DFT results

GGA-PBE predicts that CsCl-type TiCu has a cell volume V of 29.32 Å³ and a number of atoms in the cell of 2. r2SCAN+U predicts that CeScPaO6 (space group #44) has a cell volume V (18 atoms) of 223.4 Å³. SevenNet-l3i5 (machine-learned potential) predicts that Zn2SeTe (space group #160) has a cell volume V (hexagonal axes) of 319.6 Å³ and a number of formula units Z of 3. EAM (force field) gives Mo2Ni (space group #140) a cell volume V of 170.3 Å³ and a number of atoms in the cell of 12. r2SCAN+rVV10 predicts that VSn2S2Se4 (space group P3m1) has a cell volume V (Z = 1) of 211.6 Å³. GGA-PBEsol predicts that Pb3ZnSTe3 (space group #38) has a cell volume V (16 atoms) of 494.2 Å³ and a volume per atom of 30.89 Å³. GGA-PBEsol gives Zn4GeSb3 (space group #221) a cell volume V of 166.0 Å³ and a number of formula units Z of 1. r2SCAN meta-GGA gives PdCu2Zn3 (space group #123) a cell volume V of 77.78 Å³ and a number of formula units Z of 1. HSEsol predicts that Ca36IrN11Te18 (space group P321) has a cell volume V of 1620 Å³ and a number of atoms in the cell of 66. rigid-ion Morse (force field) predicts that SnGeO4 (space group Pmn21) has a cell volume V of 127.7 Å³, a number of formula units Z of 2 and a volume per atom of 10.64 Å³. DFT-LDA gives A15 Cr3Ge a cell volume V (8 atoms) of 89.65 Å³. r2SCAN meta-GGA predicts that ZrGeSb (space group #129) has a cell volume V (Z = 2) of 127.2 Å³. r2SCAN meta-GGA predicts that LiCaMgSbTe (space group #156) has a cell volume V of 138.5 Å³ and a number of atoms in the cell of 5. GGA-PBE predicts that Li4CuCoO4 (space group #10) has a cell volume V (10 atoms) of 95.54 Å³. r2SCAN+U predicts that LiY7Ni7TiF40 (space group #1) has a cell volume V (Z = 1) of 781.2 Å³. GGA-PBEsol gives trigonal Mg3As2 a cell volume V of 105.1 Å³ and a number of formula units Z of 1. r2SCAN meta-GGA predicts that B2 NbRu (space group #221) has a cell volume V of 31.66 Å³, a number of formula units Z of 1 and a volume per atom of 15.83 Å³. GGA-PBEsol predicts that WTiMo2C4 (space group Pmm2) has a cell volume V (8 atoms) of 82.19 Å³ and a volume per atom of 10.27 Å³. GGA-PBEsol predicts that IrSn2 (space group #225) has a cell volume V of 255.7 Å³ and a number of formula units Z of 4. GGA-PBE predicts that MnPb (space group #198) (remark: not the ground state) has a cell volume V of 173.1 Å³, a number of atoms in the cell of 8 and a volume per atom of 21.63 Å³. r2SCAN meta-GGA gives Mn8FeGe7N16 (space group #82) a cell volume V of 745.6 Å³ and a number of atoms in the cell of 64. r2SCAN meta-GGA gives CoPb (space group #221) a cell volume V of 35.61 Å³, a number of formula units Z of 1 and a volume per atom of 17.81 Å³. r2SCAN+rVV10 gives RhAsSe (space group #198) a cell volume V of 210.5 Å³, a number of formula units Z of 4 and a volume per atom of 17.54 Å³. r2SCANh predicts that ZrGeO4 (space group #88) has a cell volume V (Z = 4) of 249.4 Å³.